Computed values

At the hybrid DFT (HSE06) level, Al on Si's site next to Sc on Si's site in 4H-SiC [P63mc] shows an association energy (isolated defects minus complex) for Al_Si (q = 0) + Sc_Si (q = 0) ⇌ (Al_Si-Sc_Si) (q = 0) of 0.39 eV, an association energy (isolated defects minus complex) for Al_Si (q = -1) + Sc_Si (q = 0) ⇌ (Al_Si-Sc_Si) (q = -1) of 0.20 eV and an association energy (isolated defects minus complex) for Al_Si (q = -1) + Sc_Si (q = -1) ⇌ (Al_Si-Sc_Si) (q = -2) of -0.45 eV.
At the DFT (r2SCAN) level, RbK2TbV2O8 [P-3m1, #164] shows an effective hole mass parallel to the ab plane of 3.6 m_0 and a mh* along c of 3.7 m_0.
According to DFT (r2SCAN), HoCuSb2 [P4/nmm, #129] has a first-neighbor distance r(Cu–Sb) of 2.65 angstrom, a Sb–Sb nearest-neighbor distance of 3.00 angstrom and a first-neighbor distance r(Ho–Sb) of 3.14 angstrom.
According to DFT (r2SCAN), Ba6IrPd2 [Pnnm] has a first-neighbor distance r(Ba–Ir) of 3.02 angstrom and a first-neighbor distance r(Ba–Pd) of 3.20 angstrom.
According to r2SCAN+rVV10, tetragonal CuAlS2(110)/cubic BaF2(110) has a work of separation of 0.862 J/m², a shortest interatomic distance across the interface of 1.72 angstrom and a dipole potential step across the interface of 2.90 eV.
According to TASK, GdAlH6 [R-3m, #166] (remark: doubtful) has a me* of 0.30 m_0.
At the r2SCAN + spin-orbit coupling level, mobile holes (h⁺) in HgCdS2 [P3m1, #156] (remark: The undoped crystal's own electrons and holes change the coefficient by 10 μV/K or more up to 10¹⁸ per cm³ at 600 K and up to 10¹⁹ at 900 K, and the second set's often at heavier doping and lower temperature too. Those values, of which some even have their sign reversed, hang on the gap, and on giving electrons and holes the same relaxation time. r2SCAN usually makes a gap too narrow. HSE06 gives these bands a gap of 1.17 eV) shows a Seebeck coefficient at 900 K and a carrier concentration of 1e+18 cm⁻³ of -139 μV K⁻¹, a Seebeck coefficient at 900 K and a carrier concentration of 1e+19 cm⁻³ of 449 μV K⁻¹, a Seebeck coefficient at 900 K and a carrier concentration of 1e+20 cm⁻³ of 320 μV K⁻¹ and a Seebeck coefficient at 900 K and a carrier concentration of 1e+21 cm⁻³ of 148 μV K⁻¹.
According to DFT (r2SCAN), Rh5AuIn4 [P4/mmm, #123] has a DOS at EF with SOC of 0.39 per eV per atom.
According to DFT (r2SCAN), Y3Pd3Al [Cmcm, #63] has a Vzz(Al) of 1.44 ×10²¹ V/m², an Al-site field-gradient asymmetry parameter of 0.68, an absolute value of eQV_zz/h at the aluminum nucleus of 5.12 MHz and a highest ν_NQR(Al) of 1.43 MHz.
According to PET-OMat-S (machine-learned potential), In4PAs2Sb [P-4m2] has an E_f of -0.2 eV per atom.
At the DFT (r2SCAN) level, TmNiGa4 [Cmcm, #63] shows a density of states at the Fermi level of 0.28 per eV per atom.
According to r2SCAN+rVV10, Ba8Bi5I [I-4, #82] has a calculated band-gap energy of 1.1 eV.
According to PET-OMat-S (machine-learned potential), Ru9Co [P-6m2, #187] has a C44 of 146.9 GPa, a Voigt-Reuss-Hill Poisson ratio ν_VRH of 0.249, a polycrystalline longitudinal elastic wave velocity vl of 6.477 km s⁻¹, an aggregate shear-wave velocity VS of 3.745 km s⁻¹ and a ΘD (elastic) of 519.6 K.
At the r2SCAN+rVV10 level, Ba2SnSbSe5 [Cmc2_1, #36] shows an average net Bader charge per Ba atom of 1.47 e, an average net Bader charge per Sn atom of 1.05 e, an average net Bader charge per Sb atom of 0.93 e and an average net Bader charge per Se atom of -0.99 e.
According to DFT (r2SCAN), a BaNi2N2(213) slab [I4/mcm, #140] has a surface energy σ of 0.8 J/m².
At the vdW-DF3-opt2 level, La3CuGeSe7 [P6_3, #173] shows a calculated Eg (direct) of 1.13 eV. As measured, La3CuGeSe7 (P63) has a band gap of 2.0 eV (hexagonal, approximate value).
According to r2SCAN+D3(BJ), Na2ThBr5Cl [Cm] has a volume of 32 Å³ per atom.
According to r2SCAN+U, YNi(SO4)(OH)3 [Pnma] has a hole mass along the b-axis of 4.4 m_0, a mh* along c of 27 m_0 and an effective mass of holes in the a direction of 30 m_0.
At the r2SCAN+rVV10 with HSE06 band edges level, substitutional fluorine on the selenium site (F_Se) in WSeS [P-6m2, #187] (remark: further charges may be stable) shows a number of singly occupied orbitals in the +1 charge state of 0.00 and a number of singly occupied orbitals in the 0 charge state of 1.
At the r2SCAN + spin-orbit coupling level, antifluorite Mg2Ge (remark: The undoped crystal's own electrons and holes change the coefficient by 10 μV/K or more up to 10¹⁹ per cm³ at 600 K and up to 10²⁰ at 900 K, and the second set's often at heavier doping and lower temperature too. Those values, of which some even have their sign reversed, hang on the gap, and on giving electrons and holes the same relaxation time. r2SCAN usually makes a gap too narrow. HSE06 gives these bands a gap of 0.44 eV) shows a 300 K intrinsic carrier concentration of 1.1e+16 cm^-3, a 600 K intrinsic carrier concentration of 1.3e+18 cm^-3 and a 900 K intrinsic carrier concentration of 9.1e+18 cm^-3.
At the DFT (r2SCAN) level, Sr7Ru4O19 [C2/m, #12] (at 300 K) shows a third-order force as a percentage of the second-order force for classical thermal displacements of 18, a percent 4-phonon contribution to τ⁻¹ of heat-carrying phonons of 15 and a percentage of lattice thermal conductivity from wave-like tunnelling of 34.
At the DFT (r2SCAN) level, CoAlB3O7(OH) [Fmm2, #42] shows a shear modulus of elasticity of 170 GPa and an E of 417 GPa.
According to DFT (r2SCAN), ScNbPd2Sn2 [Pmn2_1, #31] has an elastic constant C11 of 206 GPa, an elastic constant C12 of 77.1 GPa, an elastic constant C13 of 96.3 GPa, an elastic constant C22 of 205 GPa, an elastic constant C23 of 94.3 GPa and an elastic constant C33 of 187 GPa.
According to DFT (r2SCAN), Ba3Mg4In2 [C2/m] has a barium 5p occupation number per atom of 6.0, a DOS-weighted average of E − EF over occupied Ba 5p states of -14.04 eV, an indium 5s occupation number per atom of 1.7, a DOS-weighted average of E − EF over occupied In 5s states of -5.11 eV, an indium 5p occupation number per atom of 3.6 and a DOS-weighted average of E − EF over occupied In 5p states of -1.13 eV.
At the r2SCAN + spin-orbit coupling level, electrons in the conduction band of NaErS2 [R-3m, #166] shows a Seebeck coefficient at room temperature and a carrier concentration of 1e+18 cm⁻³ of -535 μV K⁻¹, a Seebeck coefficient at room temperature and a carrier concentration of 1e+19 cm⁻³ of -338 μV K⁻¹, a Seebeck coefficient at room temperature and a carrier concentration of 1e+20 cm⁻³ of -156 μV K⁻¹ and a Seebeck coefficient at room temperature and a carrier concentration of 1e+21 cm⁻³ of -43 μV K⁻¹.
According to r2SCAN and HSE06, K3Gd(BH4)6 [P21/c] has a wavenumber ν̃ of the most intense IR line of 2304 1/cm, an IR intensity of the most intense mode of 879 km/mol, a total infrared absorption intensity of 12589 km/mol and an ωLO,max of 2502 1/cm.
According to DFT (r2SCAN), TaPd7 [C2/m] has a D(E) averaged from about 0.2 eV below to about 0.2 eV above EF of 0.590 states/eV per atom.
According to DFT (r2SCAN), Ag2ZrSeS2 [C2/m] has a me* along b of 0.92 m_0, an effective mass of electrons at an angle of 9° to [101] of 2.2 m_0 and an electron effective mass along a direction 29° from [001] of 8.7 m_0.
According to r2SCAN+rVV10, MgSb4Se7 [P-3m1, #164] has an elastic constant C11 of 92.8 GPa, an elastic constant C12 of 30.2 GPa, an elastic constant C13 of 20.6 GPa, an elastic constant C33 of 41.5 GPa, an elastic constant C44 of 19.1 GPa and an elastic constant C14 of 7.3 GPa.
According to DFT (r2SCAN), Pd2AgZn [P4/mmm, #123] has a ρ(300 K) of 3 micro-ohm cm.
According to DFT (r2SCAN), a Ca2NiRuO6(20-1) slab [C2/m, #12] (top layer half a plane of O, then half a plane of Ru, half a plane of O and Ca) has a local magnetic moment of the topmost Ru atoms of 0.76 Bohr magnetons.
At the DFT (r2SCAN) level, ZnSO4·H2O [C2/c, #15] (at 300 K) shows an isochoric volumetric heat capacity of 2.41 MJ/(m³ K).